| formula | space group | theory | result |
|---|---|---|---|
| AuRhTe4 | C2/m | r2SCAN+rVV10 | resistivity–mean free path product along the worst axis 53.0 ×10⁻¹⁶ Ω m² |
| Ba3Ag3In | Cmcm | r²SCAN | resistivity–mean free path product along the worst axis 53.1 ×10⁻¹⁶ Ω m² |
| BaCu₂Au₉ | I4₁/amd, no. 141 | r²SCAN | resistivity–mean free path product along the worst axis 21.7 ×10⁻¹⁶ Ω m² |
| CaZn₇Al₅ | Imm2, no. 44 | r²SCAN | resistivity–mean free path product along the worst axis 19.5 ×10⁻¹⁶ Ω m² |
| ordered Sr₂.₅Ca₀.₅Ag | Immm, no. 71 | r²SCAN | resistivity–mean free path product along the worst axis 31.8 ×10⁻¹⁶ Ω m² |
| YIr2Si4 | Pnma | r²SCAN | resistivity–mean free path product along the worst axis 90.7 ×10⁻¹⁶ Ω m² |
| Ni₁₂GaSi₃ | P4/mmm, no. 123 | r²SCAN | resistivity–mean free path product along the worst axis 30.0 ×10⁻¹⁶ Ω m²; degree of spin polarization of the current 14 % |
| HfPt₄Zn₂In | P4/mmm, no. 123 | r²SCAN | resistivity–mean free path product along the worst axis 111 ×10⁻¹⁶ Ω m² |
| Nb₃Fe₄B₇ | Cmcm, no. 63 | r²SCAN | resistivity–mean free path product along the worst axis 33.7 ×10⁻¹⁶ Ω m²; degree of spin polarization of the current 34 % |
| Ru2MoGa | P4/mmm | r²SCAN | resistivity–mean free path product along the worst axis 47.6 ×10⁻¹⁶ Ω m² |
| Fe₄Rh₅Cu | P4/mmm, no. 123 | r²SCAN | resistivity–mean free path product along the worst axis 24.7 ×10⁻¹⁶ Ω m²; degree of spin polarization of the current 70 % |
| La₂MgGa₄Al₃ | P4̄m2, no. 115 | r²SCAN | resistivity–mean free path product along the worst axis 27.3 ×10⁻¹⁶ Ω m² |
| NiPt₂ | I4/mmm, no. 139 | r²SCAN | resistivity–mean free path product along the worst axis 7.97 ×10⁻¹⁶ Ω m²; degree of spin polarization of the current 13 % |
| Ca₃Mg₂Au₄ | C2/m, no. 12 | r²SCAN | resistivity–mean free path product along the worst axis 22.4 ×10⁻¹⁶ Ω m² |
| ScTi₂Ga₂ | P4/mbm, no. 127 | r²SCAN | resistivity–mean free path product along the worst axis 31.8 ×10⁻¹⁶ Ω m² |
| PtAgZn₂ | P4/mmm, no. 123 | r²SCAN | resistivity–mean free path product along the worst axis 13.8 ×10⁻¹⁶ Ω m² |